Within r2SCAN, Ta3Al5La2Sr6O24 in R-3m is found to have an electric field gradient Vzz at La of -1.52 ×10²¹ V/m², a ηQ(La) of 0.00, a La quadrupolar coupling constant CQ (absolute value) of 7.57 MHz and a frequency of the uppermost La NQR line of 1.62 MHz. diindium trisulfide in R-3 was studied in r2SCAN, where its root-mean-square displacement of In along one axis at 298 K equals 0.104 angstrom and its root-mean-square displacement of S along one axis at 298 K equals 0.099 angstrom. Within r2SCAN, In4La5Ba in P4/mmm is found to have an ωp of 2.28 eV, a root-mean-square Fermi velocity of 3.32 ×10⁵ m/s, a ρλ of 38.2 ×10⁻¹⁶ Ω m², a lowest Drude plasma frequency of 0.96 eV, a plasma frequency along the direction where it is highest of 2.70 eV and a ρλ along the most favorable axis of 27.7 ×10⁻¹⁶ Ω m². AlInBeS4 in I-4 was studied in r2SCAN+rVV10, where its E_f equals -1.0 eV per atom. Ba5Al5Pb in P-6m2 was studied in r2SCAN, where its K0 equals 31 GPa. Within r2SCAN + spin-orbit coupling, electrons in Cu4CdZnSn2S8 in P-42m (remark: The undoped crystal's own electrons and holes change the coefficient by 10 μV/K or more up to 10¹⁸ per cm³ at 600 K and up to 10¹⁹ at 900 K, and the second set's often at heavier doping and lower temperature too. Those values hang on the gap, and on giving electrons and holes the same relaxation time. r2SCAN usually makes a gap too narrow. HSE06 gives these bands a gap of 1.13 eV) is found to have a highest power factor normalised by the relaxation time at 300 K of 1.8 ×10¹⁰ W/(m K² s), a highest power factor normalised by the relaxation time at 600 K of 7.5 ×10¹⁰ W/(m K² s) and a highest power factor normalised by the relaxation time at 900 K of 16 ×10¹⁰ W/(m K² s). Sb4As3 in R-3m was studied in Meep, on r2SCAN+rVV10, where its extinction ratio of the wire-grid polariser at a wavelength of 193 nm equals 9.8 dB and its WGP transmittance at 193 nm equals 28 %. PdTi6N4 in Cmcm was studied in r2SCAN, where its ρλ along the worst axis equals 38.2 ×10⁻¹⁶ Ω m². Within r2SCAN+rVV10 shifted to the HSE06 gap, C11H14O3S2 in P21 is found to have an index of refraction at 589 nm along a principal axis tilted 37° from a of 1.63, an index of refraction along b at a wavelength of 589 nm of 1.82 and a 589 nm refractive index for polarization 20° off the c-axis of 1.90. CuScSeS in C2/m was studied in r2SCAN (remark: without LO-TO splitting), where its ω_max(Γ) equals 312 1/cm. A vacancy on the Tb sublattice (VTb) in TbKS2 in R-3m (in the growth that favours it most) was studied in r2SCAN+rVV10 with HSE06 band edges (remark: further charges may be stable), where its formation energy (charge +3, Fermi level at VBM) equals 1.52 eV, its formation energy (charge +2, Fermi level at VBM) equals 1.99 eV, its formation energy (charge +1, Fermi level at VBM) equals 2.34 eV, its formation energy (charge -1, Fermi level at VBM) equals 4.75 eV, its formation energy (charge -2, Fermi level at VBM) equals 5.80 eV and its formation energy (charge -3, Fermi level at VBM) equals 7.42 eV. Ni9V2As in P4/mmm was studied in r2SCAN, where its 11 component of the elastic stiffness tensor in Voigt notation equals 312 GPa, its 12 component of the elastic stiffness tensor in Voigt notation equals 179 GPa, its 13 component of the elastic stiffness tensor in Voigt notation equals 171 GPa, its 33 component of the elastic stiffness tensor in Voigt notation equals 295 GPa, its 44 component of the elastic stiffness tensor in Voigt notation equals 101 GPa and its 66 component of the elastic stiffness tensor in Voigt notation equals 119 GPa.